PET-OMat-S (machine-learned potential) run on Sr2Ni6Sn [C2/m] finished: unit cell volume = 308.2 Å³, number of atoms in the cell = 18
r²SCAN run on PtAu3 [R-3m, #166] finished: unit cell volume (hexagonal axes, Z = 3) = 202.6 Å³